First-principles data

K2AuHF6 [P-1] by HSE06 hybrid DFT -> calculated band gap 4.72 eV
WZnBa2O6 [Fm-3m] by RS-DDH -> calculated band gap 4.80 eV